Simulation summary

compound  space group  method  result
CuGaAlO4  P4_122, tetragonal  r2SCAN meta-GGA  mean vibrational wavenumber of the Cu sublattice 215 cm-1; mean vibrational wavenumber of the Ga sublattice 248 cm-1; mean vibrational wavenumber of the Al sublattice 413 cm-1; mean vibrational wavenumber of the O sublattice 487 cm-1
SrSnS2  P21/c  r²SCAN+rVV10  mean vibrational wavenumber of the Sr sublattice 110 cm-1; mean vibrational wavenumber of the Sn sublattice 103 cm-1; mean vibrational wavenumber of the S sublattice 208 cm-1
Hg2Zn2OF6  Fd-3m, cubic  r2SCAN meta-GGA  mean vibrational wavenumber of the Hg sublattice 85 cm-1; mean vibrational wavenumber of the Zn sublattice 201 cm-1; mean vibrational wavenumber of the O sublattice 352 cm-1; mean vibrational wavenumber of the F sublattice 271 cm-1
RhSb  Pnma, orthorhombic  r2SCAN meta-GGA  mean vibrational wavenumber of the Rh sublattice 138 cm-1; mean vibrational wavenumber of the Sb sublattice 145 cm-1
kesterite-type Cu2ZnGeSe4  -  r2SCAN meta-GGA  mean vibrational wavenumber of the Cu sublattice 121 cm-1; mean vibrational wavenumber of the Zn sublattice 144 cm-1; mean vibrational wavenumber of the Ge sublattice 190 cm-1; mean vibrational wavenumber of the Se sublattice 160 cm-1
NH4V(NH3)O(PO4)  P21  r²SCAN+U+rVV10  mean vibrational wavenumber of the V sublattice 341 cm-1; mean vibrational wavenumber of the P sublattice 635 cm-1; mean vibrational wavenumber of the O sublattice 485 cm-1; mean vibrational wavenumber of the N sublattice 619 cm-1; mean vibrational wavenumber of the H sublattice 1746 cm-1
SrCa4Se5  C2/m, monoclinic  r²SCAN+rVV10  mean vibrational wavenumber of the Sr sublattice 128 cm-1; mean vibrational wavenumber of the Ca sublattice 175 cm-1; mean vibrational wavenumber of the Se sublattice 129 cm-1
Mg2TeSe  Cm, monoclinic  r²SCAN+rVV10  mean vibrational wavenumber of the Mg sublattice 238 cm-1; mean vibrational wavenumber of the Te sublattice 95 cm-1; mean vibrational wavenumber of the Se sublattice 131 cm-1
Mg2GaSbN4  Pmn2_1, orthorhombic  r2SCAN meta-GGA  mean vibrational wavenumber of the Mg sublattice 337 cm-1; mean vibrational wavenumber of the Ga sublattice 229 cm-1; mean vibrational wavenumber of the Sb sublattice 212 cm-1; mean vibrational wavenumber of the N sublattice 544 cm-1
Mn2(SO4)3  R-3, rhombohedral  r²SCAN+U  mean vibrational wavenumber of the Mn sublattice 258 cm-1; mean vibrational wavenumber of the S sublattice 669 cm-1; mean vibrational wavenumber of the O sublattice 510 cm-1
YCu7O12  Im-3, cubic  r2SCAN meta-GGA  mean vibrational wavenumber of the Y sublattice 144 cm-1; mean vibrational wavenumber of the Cu sublattice 270 cm-1; mean vibrational wavenumber of the O sublattice 450 cm-1
post-spinel Mn3O4  -  r²SCAN+U  mean vibrational wavenumber of the Mn sublattice 237 cm-1; mean vibrational wavenumber of the O sublattice 415 cm-1
V3Se4  C2/m, monoclinic  r2SCAN meta-GGA  mean vibrational wavenumber of the V sublattice 204 cm-1; mean vibrational wavenumber of the Se sublattice 164 cm-1
TlSCN  Pbcm, orthorhombic  r2SCAN meta-GGA  mean vibrational wavenumber of the Tl sublattice 37 cm-1; mean vibrational wavenumber of the C sublattice 731 cm-1; mean vibrational wavenumber of the N sublattice 489 cm-1; mean vibrational wavenumber of the S sublattice 214 cm-1
Ca3SF3  R-3, rhombohedral  r2SCAN meta-GGA  mean vibrational wavenumber of the Ca sublattice 198 cm-1; mean vibrational wavenumber of the S sublattice 231 cm-1; mean vibrational wavenumber of the F sublattice 245 cm-1
Tm(SO4)(OH)  P2_1/c, monoclinic  r2SCAN meta-GGA  mean vibrational wavenumber of the Tm sublattice 131 cm-1; mean vibrational wavenumber of the H sublattice 1679 cm-1; mean vibrational wavenumber of the S sublattice 703 cm-1; mean vibrational wavenumber of the O sublattice 508 cm-1
Tl2SiSe3  P-1, triclinic  r²SCAN+rVV10  mean vibrational wavenumber of the Tl sublattice 41 cm-1; mean vibrational wavenumber of the Si sublattice 361 cm-1; mean vibrational wavenumber of the Se sublattice 126 cm-1
NbS2Br2  P-1, triclinic  r²SCAN+rVV10  mean vibrational wavenumber of the Nb sublattice 226 cm-1; mean vibrational wavenumber of the S sublattice 291 cm-1; mean vibrational wavenumber of the Br sublattice 126 cm-1
NaGaGe2O6 clinopyroxene  -  r2SCAN meta-GGA  mean vibrational wavenumber of the Na sublattice 187 cm-1; mean vibrational wavenumber of the Ga sublattice 223 cm-1; mean vibrational wavenumber of the Ge sublattice 305 cm-1; mean vibrational wavenumber of the O sublattice 480 cm-1
Ca4GeP4  P42/nmc  r2SCAN meta-GGA  mean vibrational wavenumber of the Ca sublattice 167 cm-1; mean vibrational wavenumber of the Ge sublattice 194 cm-1; mean vibrational wavenumber of the P sublattice 229 cm-1
Hf2Ni2InBi  I-42d, tetragonal  r2SCAN meta-GGA  mean vibrational wavenumber of the Hf sublattice 120 cm-1; mean vibrational wavenumber of the Ni sublattice 203 cm-1; mean vibrational wavenumber of the In sublattice 145 cm-1; mean vibrational wavenumber of the Bi sublattice 114 cm-1
K8SnSb4  Fd-3m, cubic  r²SCAN+rVV10  mean vibrational wavenumber of the K sublattice 101 cm-1; mean vibrational wavenumber of the Sn sublattice 115 cm-1; mean vibrational wavenumber of the Sb sublattice 83 cm-1
Ag2BeSiS4  I-4, tetragonal  r2SCAN meta-GGA  mean vibrational wavenumber of the Ag sublattice 71 cm-1; mean vibrational wavenumber of the Be sublattice 459 cm-1; mean vibrational wavenumber of the Si sublattice 384 cm-1; mean vibrational wavenumber of the S sublattice 270 cm-1
AgSc5Te8  F-43m  r²SCAN+rVV10  mean vibrational wavenumber of the Ag sublattice 88 cm-1; mean vibrational wavenumber of the Sc sublattice 186 cm-1; mean vibrational wavenumber of the Te sublattice 98 cm-1
Ba2LuSbO6  Fm-3m  r2SCAN meta-GGA  mean vibrational wavenumber of the Ba sublattice 103 cm-1; mean vibrational wavenumber of the Lu sublattice 147 cm-1; mean vibrational wavenumber of the Sb sublattice 251 cm-1; mean vibrational wavenumber of the O sublattice 390 cm-1
Cu3Au-type HfRh3  -  r2SCAN meta-GGA  mean vibrational wavenumber of the Hf sublattice 118 cm-1; mean vibrational wavenumber of the Rh sublattice 164 cm-1
MgRh2SnO6  R3, rhombohedral  r2SCAN meta-GGA  mean vibrational wavenumber of the Mg sublattice 322 cm-1; mean vibrational wavenumber of the Rh sublattice 250 cm-1; mean vibrational wavenumber of the Sn sublattice 206 cm-1; mean vibrational wavenumber of the O sublattice 489 cm-1
Rb2In3  I4/mmm, tetragonal  r2SCAN meta-GGA  phonon band centre 74 cm-1; Debye temperature from the mean phonon frequency 142 K; width of the largest phonon bandgap 0 cm-1; vibrational zero-point energy 13.8 meV atom⁻¹; heat capacity per unit mass at constant volume and 298 K 0.239 J/g·K
LaInTeO6  P-31c  r2SCAN meta-GGA  mean vibrational wavenumber of the La sublattice 119 cm-1; mean vibrational wavenumber of the In sublattice 178 cm-1; mean vibrational wavenumber of the Te sublattice 257 cm-1; mean vibrational wavenumber of the O sublattice 436 cm-1
CaSc2S4  Pnma, orthorhombic  r2SCAN meta-GGA  mean vibrational wavenumber of the Ca sublattice 155 cm-1; mean vibrational wavenumber of the Sc sublattice 211 cm-1; mean vibrational wavenumber of the S sublattice 234 cm-1
BaYTe2F  P4/mmm, tetragonal  r²SCAN+rVV10  mean vibrational wavenumber of the Ba sublattice 59 cm-1; mean vibrational wavenumber of the Y sublattice 161 cm-1; mean vibrational wavenumber of the Te sublattice 88 cm-1; mean vibrational wavenumber of the F sublattice 232 cm-1
hexagonal Tb(OH)3  -  r2SCAN meta-GGA  mean vibrational wavenumber of the Tb sublattice 136 cm-1; mean vibrational wavenumber of the O sublattice 397 cm-1; mean vibrational wavenumber of the H sublattice 1609 cm-1